Calculations on zinc germanium dinitride in P2$_{1}$/c (at 600 K) with r²SCAN yield a frequency at 50% cumulative lattice thermal conductivity for 100 nm grains of 89 cm⁻¹ and a frequency at 90% cumulative lattice thermal conductivity for 100 nm grains of 199 cm⁻¹.
Calculations on vanadium(II) oxide in Pmmn (at 300 K) with r2SCAN+U yield a frequency at 50% cumulative lattice thermal conductivity for 100 nm grains of 170 cm⁻¹ and a frequency at 90% cumulative lattice thermal conductivity for 100 nm grains of 276 cm⁻¹.